DFT results

## Ni3O16P4Sn [Pm]
r2SCAN+U results
nearest-neighbour P–O distance: 1.50 Å
nearest-neighbour Ni–O distance: 1.90 Å
nearest-neighbour Sn–O distance: 2.00 Å

## GdIn3 [Pm-3m]
DFT (r2SCAN) results
nearest-neighbour Gd–In distance: 3.28 Å

## MnSn2TeO8 [Cmmm]
r2SCAN+U results
nearest-neighbour Te–O distance: 1.92 Å
nearest-neighbour Sn–O distance: 2.03 Å
nearest-neighbour Mn–O distance: 2.05 Å

## CsSnSe3 [P-1]
r2SCAN+rVV10 results
nearest-neighbour Se–Se distance: 2.40 Å
nearest-neighbour Sn–Se distance: 2.54 Å
nearest-neighbour Cs–Se distance: 3.63 Å